r²SCAN gives monoclinic Cu3Ag (C2/m) an average Bader volume of Cu of 12.2 Å³ and an average Bader volume of Ag of 15.4 Å³.

r²SCAN gives Ra2CaPoO6 (Fm-3m) an average Bader volume of Ra of 26.6 Å³, an average Bader volume of Ca of 11.1 Å³, an average Bader volume of Po of 11.3 Å³ and an average Bader volume of O of 14.7 Å³.